Formula; Space group; Theory; Unit cell volume (12 atoms) [Å³]
tetragonal FeCoSn4; I422, No. 97; DFT-PBEsol; 214.8